DFT results

formula	space group	functional	result
HfVGa	Imma, orthorhombic	r2SCAN meta-GGA	resistivity–mean free path product along the worst axis 42.2 ×10⁻¹⁶ Ω m²; current spin polarization 6 %
Sc$_3$Rh$_4$Sb	R-3m, rhombohedral	r2SCAN meta-GGA	resistivity–mean free path product along the worst axis 20.2 ×10⁻¹⁶ Ω m²
ScCr$_2$GeS$_6$	R3, rhombohedral	r2SCAN meta-GGA	resistivity–mean free path product along the worst axis 112 ×10⁻¹⁶ Ω m²; current spin polarization -22 %
MgHf$_3$Fe$_8$	R3m, rhombohedral	r2SCAN meta-GGA	resistivity–mean free path product along the worst axis 27.5 ×10⁻¹⁶ Ω m²; current spin polarization 50 %
CuPtSe$_4$	P2/m, monoclinic	r2SCAN meta-GGA	resistivity–mean free path product along the worst axis 39.8 ×10⁻¹⁶ Ω m²
La$_4$ZnAl$_3$	P4/mmm, tetragonal	r2SCAN meta-GGA	resistivity–mean free path product along the worst axis 23.2 ×10⁻¹⁶ Ω m²
PtCu$_2$Zn$_4$	I4/mmm, tetragonal	r2SCAN meta-GGA	resistivity–mean free path product along the worst axis 17.9 ×10⁻¹⁶ Ω m²
Sc$_6$ZnIn	P4/mmm, tetragonal	r2SCAN meta-GGA	resistivity–mean free path product along the worst axis 27.2 ×10⁻¹⁶ Ω m²; current spin polarization 21 %
Ag$_5$BiTe$_6$	C2/m, monoclinic	r²SCAN+rVV10	resistivity–mean free path product along the worst axis 17.4 ×10⁻¹⁶ Ω m²
Ti4In3Al	P4/mmm	r2SCAN meta-GGA	resistivity–mean free path product along the worst axis 72.2 ×10⁻¹⁶ Ω m²
HfNbSi	P4/nmm, tetragonal	r2SCAN meta-GGA	resistivity–mean free path product along the worst axis 23.6 ×10⁻¹⁶ Ω m²
Ba$_5$Al	C2/m, monoclinic	r2SCAN meta-GGA	resistivity–mean free path product along the worst axis 64.9 ×10⁻¹⁶ Ω m²; current spin polarization 7 %
Sr$_3$Au$_4$Bi$_4$	Immm, orthorhombic	r²SCAN+rVV10	resistivity–mean free path product along the worst axis 124 ×10⁻¹⁶ Ω m²
YMg$_9$Pd$_3$	C2/m, monoclinic	r2SCAN meta-GGA	resistivity–mean free path product along the worst axis 18.7 ×10⁻¹⁶ Ω m²
Ti$_5$MoPt$_2$	I4/mmm, tetragonal	r2SCAN meta-GGA	resistivity–mean free path product along the worst axis 22.3 ×10⁻¹⁶ Ω m²
ordered Hf$_{2.5}$Ti$_{0.5}$In	I4/mmm, tetragonal	r2SCAN meta-GGA	resistivity–mean free path product along the worst axis 22.7 ×10⁻¹⁶ Ω m²